Computed values

Task: estimate the r2SCAN meta-GGA result for intermetallic Sr6RhPt2 [#162].
Answer: color coordinate L* 72, redness (a*) 2, CIE b* 12 and CIELAB chroma 12

Q: What does TM give for wurtzite AlN [#186] (shear strain of +3% between the [1-100] and [11-20] directions) (remark: doubtful: the result may have an error that comes from the set-up or the analysis)?
A: The directionally averaged hole effective mass (harmonic mean) is 0.703 m0.

Q: What does HSEsol+SOC give for Mg3HgS2Se2 [#25]?
A: The mean atomic volume is 24.6 A^3/atom.

Q: What does r2SCAN meta-GGA give for intermetallic Ti2Pd2InAl [#187]?
A: The net magnetization is 0.00 μB/atom.

Q: What does r2SCAN + SOC give for holes in intermetallic BaHgSn [#194] (remark: The undoped crystal's own electrons and holes change the coefficient by 10 μV/K or more up to 10²⁰ per cm³ at 300 K, up to 10²⁰ at 600 K and up to 10²⁰ at 900 K, and the second set's often at heavier doping and lower temperature too. Those values, of which some even have their sign reversed, hang on the overlap, and on giving electrons and holes the same relaxation time. r2SCAN can close a real gap)?
A: The maximum power factor per unit relaxation time (PF/τ) at 300 K is 1.9 ×10¹⁰ W/(m K² s), the maximum power factor per unit relaxation time (PF/τ) at 600 K is 7.9 ×10¹⁰ W/(m K² s) and the maximum power factor per unit relaxation time (PF/τ) at 900 K is 17 ×10¹⁰ W/(m K² s).

Task: estimate the r2SCAN+rVV10 result for monolayer PtTe2 on TiSe2.
Answer: Wad (unrelaxed) 0.288 J/m2, equilibrium interlayer distance deq 3.40 Å, contact work function 5.52 eV and vacuum-level shift ΔE_vac upon sheet adsorption -0.631 eV

Q: What does r2SCAN meta-GGA give for KGaGeO4 [#82] (-2% uniaxial strain parallel to [110])?
A: The mean atomic volume is 16.4 A^3/atom.

Q: What does r2SCAN+rVV10 give for the lanthanum oxide La4O [#221]?
A: The net magnetization is 0.08 μB/atom.

Task: estimate the AM05 result for Ga2Al2Te5Se [#1].
Answer: conduction-band effective mass 0.23 m0

Q: What does r2SCAN meta-GGA give for the cerium plutonium tantalum nitride Ce2PuTaN5 [#36]?
A: The net magnetization is 0.67 μB/atom.

Task: estimate the r2SCAN with HSE06 band edges result for Sc vacancy in BaPr2Sc2O7 [P42/mnm] (in the growth that favours it most).
Answer: defect formation energy ΔHD,q (q = +3, EF = EV) 3.15 eV, defect formation energy ΔHD,q (q = +2, EF = EV) 3.24 eV, defect formation energy ΔHD,q (q = +1, EF = EV) 4.07 eV, defect formation energy ΔHD,q (q = 0, EF = EV) 5.54 eV, defect formation energy ΔHD,q (q = -1, EF = EV) 6.85 eV and defect formation energy ΔHD,q (q = -2, EF = EV) 7.97 eV

Q: What does DFT-LDA give for intermetallic NiCuGa2 [#119]?
A: The mean atomic volume is 12.1 A^3/atom.

Task: estimate the HSE06 + SOC result for the junction between Cd0.5625Mg0.4375Se0.5Te0.5 and InxGa1−xSb (x = 0.375), coherently strained to (110)-oriented In0.375Ga0.625Sb.
Answer: valence band offset ΔEv (positive if lower in In0.375Ga0.625Sb) -1.375 eV, theoretical bandgap of Cd0.5625Mg0.4375Se0.5Te0.5 1.904 eV and theoretical bandgap of In0.375Ga0.625Sb 0.260 eV

Task: estimate the r2SCAN meta-GGA result for the zirconium vanadium boride ZrV4B2 [#65].
Answer: R at λ = 450 nm 55 %, R at λ = 550 nm 54 %, R at λ = 633 nm 52 % and R at λ = 650 nm 53 %

Task: estimate the r2SCAN meta-GGA result for ordered Ba0.5Sr0.5F2 [#166].
Answer: formation enthalpy -4.20 eV/atom

Task: estimate the r2SCAN meta-GGA result for intermetallic TiFePd4 [#65].
Answer: K0 172 GPa

Q: What does r2SCAN+rVV10 give for AsF5 [#194]?
A: The me* in the ab plane is 0.84 m0 and the me* along c is 0.82 m0.

Task: estimate the r2SCAN meta-GGA result for the potassium iron plutonium oxide K2FePu3O12 [#12].
Answer: E_above_hull 110 meV atom⁻¹, E_coh 5.13 eV/atom, ρ_calc 5.71 g/cc and ΔHf (incl. SOC) -2.424 eV/atom

Task: estimate the r2SCAN meta-GGA result for a dilute Al impurity in palladium selenide Pd7Se2 [#14] (remark: it replaces Se).
Answer: solution enthalpy at the solid solubility limit 0.39 eV and ΔV on adding the solute -3.7 Å³ per solute atom

Task: estimate the r2SCAN+rVV10 result for C6H8BaN6O8 [#2].
Answer: interlayer binding energy without relaxation of the isolated layer 85.7 meV/Å², repeat distance per layer in the bulk 9.24 Å and nearest atom-pair distance across the interlayer gap 1.68 Å

Q: What does r2SCAN + SOC give for Cu2HgSiSe2S2 [#42] (remark: The undoped crystal's own electrons and holes change the coefficient by 10 μV/K or more up to 10¹⁸ per cm³ at 600 K and up to 10¹⁹ at 900 K, and the second set's often at heavier doping and lower temperature too. Those values, of which some even have their sign reversed, hang on the gap, and on giving electrons and holes the same relaxation time. r2SCAN usually makes a gap too narrow. HSE06 gives these bands a gap of 1.30 eV)?
A: The intrinsic carrier density at 300 K is 2.7e+14 per cm³, the intrinsic carrier density at 600 K is 2.1e+17 per cm³ and the intrinsic carrier density at 900 K is 2.9e+18 per cm³.

Q: What does r2SCAN+rVV10 give for lead(111)/rock salt-type magnesium oxide (001) (remark: this method failed a lab check: a work of adhesion's change between two substrates)?
A: The reversible work per unit area to separate the interface into two free surfaces is 0.440 J/m2, the interfacial work of adhesion (bounded above by 2γ of the metal) is 0.444 J/m2 and the wetting angle θ is 92.6 °.
In experiments on Pb on MgO, the work of adhesion is 0.57 J/m² ((100) face, solid metal particles, ultrahigh vacuum, adsorption calorimetry).

Q: What does HSE06 hybrid DFT give for a configurationally random alloy of Ge1−xSnx (x = 0.889) [#227]?
A: The theoretical band gap with SOC is 0.00 eV and the theoretical band gap bowing parameter is 1.73 eV.

Q: What does r2SCAN+U+rVV10 give for the cesium thallium manganese chloride Cs2Tl2MnCl6 [#12]?
A: The net magnetization is 0.45 μB/atom.